At the DFT-r2SCAN level, NbRu2Pd (P4/mmm) shows a PDOS(EF) of niobium 4d orbitals per eV per atom of Nb of 0.41, a PDOS(EF) of ruthenium 4d orbitals per eV per atom of Ru of 0.91 and a PDOS(EF) of palladium 4d orbitals per eV per atom of Pd of 0.20. At the DFT-r2SCAN level, orthorhombic Y4Co3Zn (Pmm2, orthorhombic) shows a PDOS(EF) of yttrium 4d orbitals per eV per atom of Y of 0.58, a PDOS(EF) of cobalt 3d orbitals per eV per atom of Co of 0.44 and a PDOS(EF) of zinc 3d orbitals per eV per atom of Zn of 0.012. According to DFT-r2SCAN, rhombohedral YScP2 (R-3m, rhombohedral) has a PDOS(EF) of yttrium 4d orbitals per eV per atom of Y of 0.098, a PDOS(EF) of scandium 3d orbitals per eV per atom of Sc of 0.094 and a PDOS(EF) of phosphorus 3p orbitals per eV per atom of P of 0.081. At the DFT-r2SCAN level, rhombohedral LiSc3Pa3S8 (R-3m, rhombohedral) shows a PDOS(EF) of scandium 3d orbitals per eV per atom of Sc of 0.38, a PDOS(EF) of protactinium 6d orbitals per eV per atom of Pa of 0.17, a PDOS(EF) of protactinium 5f orbitals per eV per atom of Pa of 0.51 and a PDOS(EF) of sulfur 3p orbitals per eV per atom of S of 0.015. At the DFT-r2SCAN level, trigonal NiAuBi2 (P-3m1, trigonal) shows a PDOS(EF) of nickel 3d orbitals per eV per atom of Ni of 0.49, a PDOS(EF) of gold 5d orbitals per eV per atom of Au of 0.11, a PDOS(EF) of bismuth 6s orbitals per eV per atom of Bi of 0.037 and a PDOS(EF) of bismuth 6p orbitals per eV per atom of Bi of 0.44. At the DFT-r2SCAN level, Sc3Zn9Al2 (Immm) shows a PDOS(EF) of scandium 3d orbitals per eV per atom of Sc of 0.94, a PDOS(EF) of zinc 3d orbitals per eV per atom of Zn of 0.011 and a PDOS(EF) of aluminum 3p orbitals per eV per atom of Al of 0.28. At the DFT-r2SCAN level, Fe2Ni8In (C2/m) shows a PDOS(EF) of iron 3d orbitals per eV per atom of Fe of 0.45, a PDOS(EF) of nickel 3d orbitals per eV per atom of Ni of 0.66, a PDOS(EF) of indium 5s orbitals per eV per atom of In of 0.063 and a PDOS(EF) of indium 5p orbitals per eV per atom of In of 0.27. At the DFT-r2SCAN level, orthorhombic Ti6Mn5Co (Immm, orthorhombic) shows a PDOS(EF) of titanium 3d orbitals per eV per atom of Ti of 0.44, a PDOS(EF) of manganese 3d orbitals per eV per atom of Mn of 0.79 and a PDOS(EF) of cobalt 3d orbitals per eV per atom of Co of 0.38. At the DFT-r2SCAN level, La5Ga2Sn5 (C2/m) shows a PDOS(EF) of lanthanum 5d orbitals per eV per atom of La of 0.63, a PDOS(EF) of lanthanum 4f orbitals per eV per atom of La of 0.073, a PDOS(EF) of gallium 4s orbitals per eV per atom of Ga of 0.049, a PDOS(EF) of gallium 4p orbitals per eV per atom of Ga of 0.18, a PDOS(EF) of tin 5s orbitals per eV per atom of Sn of 0.039 and a PDOS(EF) of tin 5p orbitals per eV per atom of Sn of 0.25. At the DFT-r2SCAN level, SrRh2Sb2 (I4/mmm) shows a PDOS(EF) of strontium 4d orbitals per eV per atom of Sr of 0.43, a PDOS(EF) of rhodium 4d orbitals per eV per atom of Rh of 0.87, a PDOS(EF) of antimony 5s orbitals per eV per atom of Sb of 0.037 and a PDOS(EF) of antimony 5p orbitals per eV per atom of Sb of 0.37. At the r2SCAN+rVV10 level, SrPa2Cl11 (I4/mcm) shows a PDOS(EF) of strontium 4d orbitals per eV per atom of Sr of 0.00, a PDOS(EF) of protactinium 6d orbitals per eV per atom of Pa of 0.007, a PDOS(EF) of protactinium 5f orbitals per eV per atom of Pa of 5.55 and a PDOS(EF) of chlorine 3p orbitals per eV per atom of Cl of 0.001. At the DFT-r2SCAN level, monoclinic Zr2V2C3 (C2/m, monoclinic) shows a PDOS(EF) of zirconium 4d orbitals per eV per atom of Zr of 0.42, a PDOS(EF) of vanadium 3d orbitals per eV per atom of V of 0.93 and a PDOS(EF) of carbon 2p orbitals per eV per atom of C of 0.10. According to DFT-r2SCAN, orthorhombic Co5Al3 (Cmmm, orthorhombic) has a PDOS(EF) of cobalt 3d orbitals per eV per atom of Co of 0.19 and a PDOS(EF) of aluminum 3p orbitals per eV per atom of Al of 0.16. At the DFT-r2SCAN level, monoclinic RhAu2In2Bi2 (C2/m, monoclinic) shows a PDOS(EF) of rhodium 4d orbitals per eV per atom of Rh of 0.51, a PDOS(EF) of gold 5d orbitals per eV per atom of Au of 0.089, a PDOS(EF) of indium 5s orbitals per eV per atom of In of 0.11, a PDOS(EF) of indium 5p orbitals per eV per atom of In of 0.28, a PDOS(EF) of bismuth 6s orbitals per eV per atom of Bi of 0.045 and a PDOS(EF) of bismuth 6p orbitals per eV per atom of Bi of 0.42. At the DFT-r2SCAN level, orthorhombic Ca3Pt3In (Cmcm, orthorhombic) shows a PDOS(EF) of calcium 3d orbitals per eV per atom of Ca of 0.23, a PDOS(EF) of platinum 5d orbitals per eV per atom of Pt of 0.18, a PDOS(EF) of indium 5s orbitals per eV per atom of In of 0.077 and a PDOS(EF) of indium 5p orbitals per eV per atom of In of 0.47. According to DFT-r2SCAN, tetragonal MoCo4Ni15 (P4/mmm, tetragonal) has a PDOS(EF) of molybdenum 4d orbitals per eV per atom of Mo of 1.16, a PDOS(EF) of cobalt 3d orbitals per eV per atom of Co of 1.54 and a PDOS(EF) of nickel 3d orbitals per eV per atom of Ni of 0.92. At the r2SCAN+rVV10 level, rhombohedral La8SnSb3Te4 (R-3m, rhombohedral) shows a PDOS(EF) of lanthanum 5d orbitals per eV per atom of La of 0.61, a PDOS(EF) of lanthanum 4f orbitals per eV per atom of La of 0.10, a PDOS(EF) of tin 5s orbitals per eV per atom of Sn of 0.002, a PDOS(EF) of tin 5p orbitals per eV per atom of Sn of 0.15, a PDOS(EF) of antimony 5s orbitals per eV per atom of Sb of 0.002 and a PDOS(EF) of antimony 5p orbitals per eV per atom of Sb of 0.079. According to DFT-r2SCAN, cubic La2Rh3Sb2 (I213, cubic) has a PDOS(EF) of lanthanum 5d orbitals per eV per atom of La of 0.33, a PDOS(EF) of lanthanum 4f orbitals per eV per atom of La of 0.043, a PDOS(EF) of rhodium 4d orbitals per eV per atom of Rh of 0.34, a PDOS(EF) of antimony 5s orbitals per eV per atom of Sb of 0.016 and a PDOS(EF) of antimony 5p orbitals per eV per atom of Sb of 0.43. At the DFT-r2SCAN level, rhombohedral BaCa2MgZn4 (R-3m, rhombohedral) shows a PDOS(EF) of barium 5d orbitals per eV per atom of Ba of 1.47, a PDOS(EF) of calcium 3d orbitals per eV per atom of Ca of 0.88 and a PDOS(EF) of zinc 3d orbitals per eV per atom of Zn of 0.005. According to DFT-r2SCAN, monoclinic LaAuGa4 (P21/m, monoclinic) has a PDOS(EF) of lanthanum 5d orbitals per eV per atom of La of 0.47, a PDOS(EF) of lanthanum 4f orbitals per eV per atom of La of 0.14, a PDOS(EF) of gold 5d orbitals per eV per atom of Au of 0.099, a PDOS(EF) of gallium 4s orbitals per eV per atom of Ga of 0.095 and a PDOS(EF) of gallium 4p orbitals per eV per atom of Ga of 0.24. At the DFT-r2SCAN level, monoclinic Nb2Co4Zn3 (C2/m, monoclinic) shows a PDOS(EF) of niobium 4d orbitals per eV per atom of Nb of 0.51, a PDOS(EF) of cobalt 3d orbitals per eV per atom of Co of 0.36 and a PDOS(EF) of zinc 3d orbitals per eV per atom of Zn of 0.011. According to DFT-r2SCAN, La5In2Sn2 (Cmce) has a PDOS(EF) of lanthanum 5d orbitals per eV per atom of La of 0.94, a PDOS(EF) of lanthanum 4f orbitals per eV per atom of La of 0.096, a PDOS(EF) of indium 5s orbitals per eV per atom of In of 0.028, a PDOS(EF) of indium 5p orbitals per eV per atom of In of 1.00, a PDOS(EF) of tin 5s orbitals per eV per atom of Sn of 0.018 and a PDOS(EF) of tin 5p orbitals per eV per atom of Sn of 0.22. According to DFT-r2SCAN, hexagonal Rh3Sb (P63/mmc, hexagonal) has a PDOS(EF) of rhodium 4d orbitals per eV per atom of Rh of 0.84, a PDOS(EF) of antimony 5s orbitals per eV per atom of Sb of 0.032 and a PDOS(EF) of antimony 5p orbitals per eV per atom of Sb of 0.15. At the DFT-r2SCAN level, tetragonal PtAuAl2 (P4mm, tetragonal) shows a PDOS(EF) of platinum 5d orbitals per eV per atom of Pt of 0.16, a PDOS(EF) of gold 5d orbitals per eV per atom of Au of 0.047 and a PDOS(EF) of aluminum 3p orbitals per eV per atom of Al of 0.27. According to DFT-r2SCAN, monoclinic CuNiSe2 (Pc, monoclinic) has a PDOS(EF) of copper 3d orbitals per eV per atom of Cu of 0.23, a PDOS(EF) of nickel 3d orbitals per eV per atom of Ni of 0.74 and a PDOS(EF) of selenium 4p orbitals per eV per atom of Se of 0.43. At the DFT-r2SCAN level, Sc4Hf2Al3N3 (C2/c) shows a PDOS(EF) of scandium 3d orbitals per eV per atom of Sc of 0.51, a PDOS(EF) of hafnium 5d orbitals per eV per atom of Hf of 0.58, a PDOS(EF) of aluminum 3p orbitals per eV per atom of Al of 0.19 and a PDOS(EF) of nitrogen 2p orbitals per eV per atom of N of 0.040. According to DFT-r2SCAN, AuAlBi (P4/nmm) has a PDOS(EF) of gold 5d orbitals per eV per atom of Au of 0.096, a PDOS(EF) of aluminum 3p orbitals per eV per atom of Al of 0.24, a PDOS(EF) of bismuth 6s orbitals per eV per atom of Bi of 0.022 and a PDOS(EF) of bismuth 6p orbitals per eV per atom of Bi of 0.41. According to DFT-r2SCAN, orthorhombic V12FePt3 (Pmmm, orthorhombic) has a PDOS(EF) of vanadium 3d orbitals per eV per atom of V of 0.91, a PDOS(EF) of iron 3d orbitals per eV per atom of Fe of 0.61 and a PDOS(EF) of platinum 5d orbitals per eV per atom of Pt of 0.32. According to r2SCAN+rVV10, orthorhombic Zr2TeSe2 (Immm, orthorhombic) has a PDOS(EF) of zirconium 4d orbitals per eV per atom of Zr of 0.94, a PDOS(EF) of tellurium 5s orbitals per eV per atom of Te of 0.004, a PDOS(EF) of tellurium 5p orbitals per eV per atom of Te of 0.29 and a PDOS(EF) of selenium 4p orbitals per eV per atom of Se of 0.12. According to DFT-r2SCAN, monoclinic LaHgGe (C2/m, monoclinic) has a PDOS(EF) of lanthanum 5d orbitals per eV per atom of La of 0.75, a PDOS(EF) of lanthanum 4f orbitals per eV per atom of La of 0.099, a PDOS(EF) of mercury 5d orbitals per eV per atom of Hg of 0.013, a PDOS(EF) of germanium 4s orbitals per eV per atom of Ge of 0.043 and a PDOS(EF) of germanium 4p orbitals per eV per atom of Ge of 0.21.